DFT (PBEsol) predicts that CaYPt4Sn2 (space group P-6m2) has a formation energy of -0.9 eV per atom.
r2SCAN meta-GGA predicts that CeGa (space group Cmcm) has a volume of 26 Å³ per atom.
r2SCAN+rVV10 shifted to the HSE06 gap gives Cs<sub>4</sub>ScPu<sub>3</sub>S<sub>8</sub> (cesium scandium plutonium sulfide) (space group R-3m, rhombohedral) a refractive index at long wavelengths of 2.28, an electronic permittivity of 5.19, a refractive index at 589 nm of 2.62, a birefringence at long wavelengths of 0.207, a birefringence at 589 nm of 0.512 and an onset of direct absorption at 1 per μm of 2.01 eV.
r2SCAN+U predicts that Cr2 Mn3 O24 P6 Sn1 (space group P1, triclinic) has a shear modulus of 46.6 GPa, a Young's modulus of 126 GPa, a Poisson ratio of 0.35, a density of 3.68 g/cm³, a hydrostatic bulk modulus of 137 GPa and a universal anisotropy index of 0.61.
r2SCAN meta-GGA gives Na<sub>4</sub>SrP<sub>2</sub> (sodium strontium phosphide) (space group R-3m, rhombohedral) a lowest optical phonon at the zone centre (negative if imaginary) of 83.35 cm⁻¹.
r2SCAN meta-GGA predicts that the (10-10) surface plane of Mn-Co compound MnCo<sub>3</sub> (space group P-6m2, hexagonal) (MnCo-terminated, with 2 Co beneath and, on the other side, terminated by 2 Co, with MnCo beneath) has a mean surface energy of 1.78 J/m² and a mean tensile surface stress averaged over directions of -1.5 N/m.
r2SCAN meta-GGA gives the Ca-Mg-Cu compound CaMg<sub>2</sub>Cu<sub>3</sub> (space group P4/mmm, tetragonal) a formation energy of 0.0 eV per atom.
r2SCAN meta-GGA gives Ni<sub>2</sub>RuZnC (nickel ruthenium zinc carbide) (space group P4/mmm, tetragonal) a width of hyperbolic range of 0.00 eV and a mean interband ε2 from 800 to 2500 nm of 38.
r2SCAN meta-GGA predicts that LiBaF3 (space group Pm-3m) has a formation energy of -3.8 eV per atom.
r2SCAN shifted to the HSE06 gap predicts that Cs<sub>2</sub>BaPu<sub>3</sub>O<sub>12</sub> (cesium barium plutonium oxide) (space group P-1, triclinic) has a refractive index at 589 nm (at 26° from a) of 2.10, a refractive index at 589 nm (at 41° from b) of 2.23 and a refractive index at 589 nm (at 50° from c) of 2.28.
HSE06 hybrid DFT gives an interstitial H atom in Y<sub>4</sub>Al<sub>2</sub>O<sub>9</sub> (yttrium aluminum oxide) (space group P2<sub>1</sub>/c, monoclinic) a transition level above valence band (+1/-1) of 3.95 eV and a transition level below conduction band (+1/-1) of 2.18 eV.
r2SCAN meta-GGA predicts that vaterite-type YBO3 (space group C2/c) has a net magnetic moment of 0.0 μB per atom.
MS-PBEl predicts that the Y-Zr-Au compound YZr<sub>2</sub>Au (space group P4mm, tetragonal) has a density of states within about 0.2 eV of the Fermi level of 1.053 states/eV per atom and a mean Fermi velocity of 2.276 10⁵ m/s.
r2SCAN meta-GGA gives Li4 S2 Si2 Sr1 (01-11) (space group P-3m1, trigonal) a surface energy of 0.6 J/m².
r2SCAN+rVV10 gives a-Zn<sub>13.8</sub>Ge<sub>10.9</sub>W<sub>7.2</sub>Ga<sub>4.3</sub>O<sub>63.8</sub> (remark: a learned potential made the glass) a density of 5.36 g/cm³.
r2SCAN meta-GGA predicts that the Y-Zn-Ga compound YZn<sub>2</sub>Ga<sub>2</sub> (space group I4/mmm, tetragonal) has a formation energy of -0.5 eV per atom.
PET-OMAD-S (machine-learned potential) predicts that MgBe<sub>2</sub>Te<sub>3</sub> (magnesium beryllium telluride) (space group Cc, monoclinic) has a shear modulus (Hill average) of 23.89 GPa, a Young's modulus (Hill average) of 61.56 GPa, a Poisson's ratio (Hill average) of 0.288, a longitudinal speed of sound in a polycrystal of 4.164 km/s, a transverse speed of sound in a polycrystal of 2.271 km/s and an elastic Debye temperature of 256.6 K.
DFT (PBEsol) predicts that Hf2WNi (space group P4/mmm) (on the lattice of Ti2WNi) has a lowest optical phonon at the zone centre (negative if imaginary) of 109.3 cm⁻¹.
r2SCAN meta-GGA gives V2Ru3Ir3 (space group P-6m2) a volume of 14 Å³ per atom.
r2SCAN meta-GGA predicts that Sc<sub>6</sub>Pt<sub>2</sub>C (scandium platinum carbide) (space group P2<sub>1</sub>/c, monoclinic) has a calculated band gap of 0.0 eV.
SCAN+rVV10 gives P3 Pt1 Te4 Y8 (space group R-3m, rhombohedral) a density of states within about 0.4 eV of the Fermi level of 0.503 states/eV per atom.
r2SCAN+U gives CsFeF<sub>6</sub> (cesium iron fluoride) (space group Cmmm, orthorhombic) a largest atomic moment of 2.51 μB, a magnetisation of 0.00 T and a lead of parallel spins over the best other order of -1 meV per magnetic atom.
r2SCAN meta-GGA predicts that Co<sub>3</sub>RhS<sub>6</sub> (cobalt rhodium sulfide) (space group R-3, rhombohedral) has a field gradient Vzz (Rh) of -4.36 ×10²¹ V/m², a field gradient's asymmetry (Rh) of 0.00, a field gradient Vzz (S) of 5.36 ×10²¹ V/m², a field gradient's asymmetry (S) of 0.20, a quadrupole coupling size (S) of 8.99 MHz and a highest NQR line (S) of 4.53 MHz.
Experimentally, SiC (4H, P63mc) has a surface electron affinity of 3.1 eV. HSE06 hybrid DFT gives 4H-SiC (10-10) (SiC-terminated, with Si<sub>2</sub>C<sub>2</sub> beneath, from the bulk band edges) a surface electron affinity of 3.0 eV.